SrLuZn2Ga2 (P-3m1, #164)
functional: SevenNet-l3i5 (machine-learned potential)
lowest zone-center optical phonon frequency (negative if imaginary): 73.54 cm-1

Na4Ni(P2O7)F2 (Imma, #74)
functional: r2SCAN+U
K0: 58 GPa

Sr6TeSe3S2 (C2/m), electrons
functional: r2SCAN+SOC
thermoelectric power (TEP) at 600 K with doping of 1e+18 per cubic centimetre: -582 μV K⁻¹
thermoelectric power (TEP) at 600 K with doping of 1e+19 per cubic centimetre: -384 μV K⁻¹
thermoelectric power (TEP) at 600 K with doping of 1e+20 per cubic centimetre: -196 μV K⁻¹
thermoelectric power (TEP) at 600 K with doping of 1e+21 per cubic centimetre: -55 μV K⁻¹

Sc6Fe16Ga7Ge (Fm-3m)
functional: r2SCAN, at 300 K with vibrations
equilibrium volume at 300 K (r2SCAN + phonons): 14.95 A^3/atom

CaV2O6 (C2/m, #12), substitutional Li impurity at the Ca site
functional: r2SCAN with HSE06 band edges
remark: further charges may be stable
unpaired electron count at charge 0: 1
unpaired electron count at charge -1: 0.00

TaNb2V2 (Cmcm)
functional: N12
remark: doubtful: it relaxed to a cell whose proportions differ from the given one's by over 8%
electronic density of states near the Fermi level (within about 0.4 eV): 1.458 states/eV per atom

PtAgTlH6 (P312, #149)
functional: HSE
theoretical direct gap Eg^dir: 3.09 eV
theoretical Eg (with SOC): 1.22 eV
theoretical SOC-corrected minimum direct gap: 2.94 eV

AuBO3 (P2_1/c, #14)
functional: r2SCAN+rVV10
Pugh's ratio B/G: 2.37
compressional wave velocity: 4.15 km s⁻¹
shear wave velocity: 2.16 km s⁻¹
Debye-averaged speed of sound: 2.41 km s⁻¹
characteristic Debye temperature Θ: 318 K
minimum phonon thermal conductivity: 0.92 W/m·K

Li6InSn (P-6m2, #187)
functional: MACE-MPA-0 (machine-learned potential)
remark: without LO-TO splitting
ω_max(Γ): 325 cm-1

HfNbSe4 (C2/m, #12)
functional: r2SCAN+rVV10
reflectivity (450 nm): 28 %
reflectivity (550 nm): 32 %
reflectivity (633 nm): 39 %
reflectivity (650 nm): 41 %

β-HfMo2O8, H interstitial defect
functional: HSE
(+1/0) charge transition level above the VBM: 3.17 eV
donor ionization energy (+1/0): 1.21 eV

Ni2Ag3 (R-3m, #166)
functional: GGA-PBEsol
electronic density of states near the Fermi level (within about 0.2 eV): 0.809 states/eV per atom
degree of spin polarisation around EF: -34.50 %

double perovskite Sr2MgWO6 (I4/m, #87), substitutional F impurity at the O site, 8h position, fractional coordinates 0.22, 0.29, 0
functional: r2SCAN with HSE06 band edges
remark: further charges may be stable
ZPL for capture of a valence-band hole (initial charge state 0): 3.67 eV
reorganisation energy λ for hole capture by a centre of charge 0: 0.96 eV
average phonon energy ⟨ħω⟩ for hole trapping at a defect of charge 0: 82 meV
Huang–Rhys factor (lower bound) for hole capture in the 0 charge state: 11.7
classical NMP hole-capture barrier (initial charge state 0): 1.93 eV
luminescence peak if a centre of charge 0 captures a hole radiatively: 2.72 eV

tetragonal LaOF (P4/nmm, #129)
functional: r²SCAN
rms displacement of La along c at 298 K: 0.066 Å
rms displacement of La perpendicular to c at 298 K: 0.069 Å
rms displacement of O along c at 298 K: 0.087 Å
rms displacement of O perpendicular to c at 298 K: 0.079 Å
rms displacement of F along c at 298 K: 0.093 Å
rms displacement of F perpendicular to c at 298 K: 0.108 Å

inverse perovskite Sr3GeO (Pnma, #62), substitutional La impurity at the Sr site, 4c site (0.01, 0.25, 0.06), most favorable growth conditions for this defect
functional: r2SCAN+rVV10 with HSE06 band edges
E_form at the VBM (q = +1): -0.29 eV
E_form at the VBM (q = 0): 0.44 eV

EuCd(OH)2Cl2 (P3m1, #156)
functional: r2SCAN+U
average spin moment per Eu atom including induced moments: 6.99 μ_B

YPt5Al2 (I4/mmm, #139)
functional: r²SCAN
shear modulus G: 74.1 GPa
Young's modulus: 197 GPa
transverse contraction ratio: 0.33
ρ: 14.7 g cm⁻³
B: 190 GPa
universal anisotropy index (5G_V/GR + KV/KR − 6): 0.17

Ti2ZrRh (P4/mmm, #123)
functional: r²SCAN
remark: without LO-TO splitting
ω_max(Γ): 257 cm-1

4H-SiC
functional: r²SCAN
lowest zone-center optical phonon frequency (negative if imaginary): 200.3 cm-1
mean phonon thermal conductivity κph at a temperature of 300 K: 403.7 W/m·K
lattice thermal conductivity perpendicular to the c axis at 300 K: 432.4 W/m·K
c-axis component of the lattice thermal conductivity tensor at 300 K: 346.4 W/m·K
average lattice thermal conductivity of the isotopically pure crystal at 300 K: 455.9 W/m·K
observed: thermal conductivity = 4.9 W/(cm K) (4H, 298 K, high purity), thermal conductivity = 471 W/(m K) (4H, single crystal, in the basal plane, 300 K, semi-insulating), thermal conductivity = 345 W/(m K) (4H, single crystal, along c, 300 K, semi-insulating)

SnCl4·5H2O (C2/c, #15)
functional: r2SCAN+rVV10
C44: 8.9 GPa
C55: 7.2 GPa
C66: 4.2 GPa
C15: 0.1 GPa
C25: 0.4 GPa
C35: -4.7 GPa

Y6Au5 (Immm)
functional: r²SCAN
optical absorption per unit volume of a small spherical particle in water between 400 and 700 nm: 36 μm²/μm³
optical absorption per unit volume of a small spherical particle in water between 700 and 1350 nm: 5.6 μm²/μm³

ZrNi12In3 (P4/mmm)
functional: r²SCAN
Zr magnetic moment: -0.04 μ_B

cubic Y2O3, (111)-oriented surface, terminated by 3 O, with 3 O and 3 O beneath
functional: r²SCAN
outward shift δz of outer O atoms with respect to mid-slab: -0.09 Å

HfTa2Co9 (R-3m, #166)
functional: r²SCAN
Fermi-level DOS including spin-orbit effects: 1.18 per eV per atom
atomization energy per atom with SOC: 5.32 eV per atom